Calculated properties

At the r²SCAN+rVV10 level, KTl5Br6 (space group C2/m) shows a conventional cell volume of 859.4 Å³ and a number of formula units Z of 2.
According to r2SCAN, TiAuAl (space group P63/mmc) has a conventional cell volume of 98.22 Å³ and a number of atoms in the cell of 6.
According to MACE-MPA-0 (machine-learned potential), Ba$_4$SbBiO (space group No. 107) has a conventional cell volume (14 atoms) of 538.2 Å³.
At the PBEsol level, RuRh$_2$ (space group No. 71) shows a conventional cell volume (6 atoms) of 80.58 Å³ and a volume per atom of 13.43 Å³.
At the r2SCAN level, W2CoAg (space group Pmm2) shows a conventional cell volume of 58.36 Å³ and a number of formula units Z of 1.
According to r2SCAN, Y4Rh7Ge6 (space group Cmmm) has a conventional cell volume (34 atoms) of 583.8 Å³.
According to r2SCAN, KAuS (space group Cmcm) has a conventional cell volume of 331.0 Å³ and a number of formula units Z of 4.
According to LAK, tetragonal KBH$_4$ has a conventional cell volume of 139.6 Å³, a number of atoms in the cell of 12 and a volume per atom of 11.63 Å³.
According to r2SCAN, NiMoF6 (space group R-3) has a conventional cell volume (hexagonal axes, 24 atoms) of 302.1 Å³ and a volume per atom of 12.59 Å³.
According to MEAM (force field), CoCu (space group R-3m) has a conventional cell volume (hexagonal axes, 6 atoms) of 69.64 Å³.
According to r²SCAN+SOC, Pd$_3$Ag$_2$Sn (space group No. 10) has a conventional cell volume of 99.08 Å³, a number of formula units Z of 1 and a volume per atom of 16.51 Å³.
According to r2SCAN, SrCu2Ga2Al (space group Cmcm) has a conventional cell volume of 430.6 Å³, a number of atoms in the cell of 24 and a volume per atom of 17.94 Å³.